## ordered Cd<sub>0.5</sub>Zn<sub>0.5</sub>S [P-4m2, No. 115]
r2SCAN results
ΔE<sub>hull</sub>: 20 meV/atom
cohesive energy: 2.99 eV atom⁻¹
theoretical density: 4.50 g/cc

## C<sub>14</sub>H<sub>12</sub>N<sub>2</sub>S<sub>4</sub> [P2<sub>1</sub>/c, No. 14]
r²SCAN+rVV10 results
ΔE<sub>hull</sub>: 222 meV/atom
cohesive energy: 4.89 eV atom⁻¹
theoretical density: 1.58 g/cc

## BaSrV<sub>4</sub>N<sub>8</sub> (barium strontium vanadium nitride) [P-31m, No. 162], temp. 300 K
r2SCAN results
median group velocity v<sub>g</sub> of the heat carriers in the most thermally resistive direction: 2.2 km s⁻¹
median relaxation time τ of the heat carriers in the most thermally resistive direction: 24 ps

## Nb3O2Cl5 [Pnnm]
HSE06 results
computed band gap: 1.82 eV

## VS (vanadium sulfide) [P6<sub>3</sub>/mmc, No. 194]
r2SCAN results
remark: With all its spins parallel, the crystal lies 622 meV per spin above this order in r2SCAN, which is far more than in the model. So its spins don't follow the model, and none of these values can be relied on
average spin moment m<sub>s</sub> per V site including the moments it induces: 2.61 Bohr magnetons

## Ti<sub>5</sub>Si<sub>3</sub> on Cd<sub>2</sub>SeTe (001)
r²SCAN with HSE06 band edges results
remark: this method failed a lab check: a barrier's change between two contacts on one III–V crystal; this method failed a lab check: a barrier's change between two nitrides or other such compounds on Si or Ge
Schottky barrier Φ<sub>n</sub>: -0.14 eV
Schottky barrier Φ<sub>p</sub>: 1.23 eV

## orthorhombic GaZnPdIr<sub>2</sub>FeTi<sub>2</sub> [I2<sub>1</sub>2<sub>1</sub>2<sub>1</sub>]
vdW-DF-cx results
magnetic moment per atom: 0.04 μB/atom

## P42/mnm TaO2(100) on Pnma SnSe(100)
r²SCAN+rVV10 results
shortest film–substrate distance: 2.34 Å
interfacial dipole energy: 1.21 eV

## monoclinic Ba<sub>2</sub>BiTaO<sub>6</sub>
r2SCAN results
average electronic part of the relative permittivity: 5.138
long-wavelength refractive index n<sub>∞</sub> averaged over polarisation directions: 2.267

## MgVP<sub>2</sub>O<sub>7</sub> [P2<sub>1</sub>/c, No. 14]
r²SCAN+U shifted to the HSE06 gap results
direct absorption onset at α = 1 μm⁻¹: 4.69 eV
computed absorption onset relative to the band gap: 0.58 eV
direct absorption onset at α = 10 μm⁻¹: 8.04 eV
absorption coefficient at 589 nm from direct transitions: 0.00 per μm
theoretical maximum power conversion efficiency of a 0.5 μm thick solar cell from direct absorption: 0.0 %

## Ra<sub>2</sub>CdB<sub>6</sub>O<sub>12</sub> [R-3, No. 148]
r²SCAN + spin-orbit coupling results
VB spin splitting: 0.00 meV
valence-band linear Rashba/Dresselhaus spin-splitting coefficient: 0.00 eV Å
spin-splitting energy ΔE (CB): 0.00 meV
conduction-band spin-splitting coefficient α: 0.00 eV Å

## Ta<sub>2</sub>Ru<sub>3</sub>Pd<sub>3</sub> intermetallic [Pmmm, No. 47]
r2SCAN results
unit cell dimension a: 3.892 Å
lattice parameter b: 4.002 Å
c: 7.585 Å

## MgTl<sub>2</sub>SiSe<sub>4</sub> [I-42m, No. 121], (001) plane strained biaxially by -1%
HSE06 results
computed band gap: 1.20 eV

## Hf<sub>2</sub>ON<sub>2</sub> [P1, No. 1]
r²SCAN shifted to the HSE06 gap results
refractive index n (λ → ∞): 2.47
electronic dielectric constant: 6.12
real refractive index (589 nm): 2.57
optical birefringence (λ → ∞): 0.023
birefringence at 589 nm: 0.027
Abbe no.: 21

## monoclinic Sr<sub>2</sub>FeWO<sub>6</sub>
r²SCAN+U results
ratio of bulk modulus to shear modulus: 2.73
speed of sound (longitudinal): 5.64 km s⁻¹
shear-wave speed c<sub>s</sub>: 2.80 km s⁻¹
average acoustic velocity: 3.14 km s⁻¹
θ<sub>D</sub>: 401 K
lower limit of lattice thermal conductivity: 1.1 W/(m K)

## PaO(OH)Se [P2<sub>1</sub>/m, No. 11]
r2SCAN results
electric field gradient V<sub>zz</sub> at H: 3.91 ×10²¹ V/m²
EFG asymmetry (H): 0.02
H NQCC (absolute value): 0.270 MHz
maximum hydrogen nuclear quadrupole resonance (NQR) frequency: 0.204 MHz
electric field gradient V<sub>zz</sub> at Se: 2.77 ×10²¹ V/m²
EFG asymmetry (Se): 0.48

## film of cubic Sc<sub>3</sub>InN (100) on cubic CsCl (110)
r²SCAN+rVV10 results
shortest film–substrate distance: 2.74 Å
interfacial dipole energy: 2.15 eV

## PaPt<sub>6</sub>In intermetallic [P4/mmm, No. 123]
r2SCAN results
In 5s orbital occupancy per atom: 1.2
centre of gravity of the occupied In 5s states with respect to the Fermi energy: -6.57 eV
In 5p orbital occupancy per atom: 2.0
centre of gravity of the occupied In 5p states with respect to the Fermi energy: -4.96 eV

## B3 MgSe, Li<sub>Mg</sub> defect, growth conditions most conducive to defect formation
r²SCAN+rVV10 with HSE06 band edges results
remark: further charges may be stable
E<sub>form</sub> at the VBM (q = +1): 1.18 eV
E<sub>form</sub> at the VBM (q = 0): 0.97 eV
E<sub>form</sub> at the VBM (q = -1): 2.22 eV

## ordered SnSe<sub>0.75</sub>S<sub>0.25</sub> [P2/c, No. 13]
r²SCAN+rVV10 results
nearest-neighbour Sn–S distance: 2.78 Å
nearest-neighbour Sn–Se distance: 2.88 Å

## Sc<sub>3</sub>C (scandium carbide) [R-3c, No. 167]
PBEsol results
remark: doubtful
ρ<sub>ab</sub> (phonon-limited, 300 K): 161.9 micro-ohm cm
phonon resistivity ρ<sub>ph</sub> parallel to c at T = 300 K: 138.8 micro-ohm cm
λ<sub>ep</sub>: 0.507
electron mean free path (EMFP) at 300 K: 1.376 nm

## YSc2SnN [P4/mmm]
r2SCAN results
ρλ figure of merit along the worst transport axis: 14.1 ×10⁻¹⁶ Ω m²

## Ag<sub>2</sub>HgSiSe<sub>2</sub>S<sub>2</sub> [Fmm2, No. 42], V<sub>Se</sub> defect
HSE06 results
remark: further charges may be stable
(2+/0) defect level above the top of the valence band: 0.43 eV
(2+/0) defect level below the bottom of the conduction band: 0.63 eV

## non-crystalline Ge<sub>13</sub>Te<sub>87</sub>
r²SCAN+rVV10 results
remark: a learned potential made the glass; this method failed its lab check; its conductivities tend to be low
AF thermal conductivity at 300 K: 0.129 W/(m K)
D<sub>th</sub> at 300 K: 0.115 mm²/s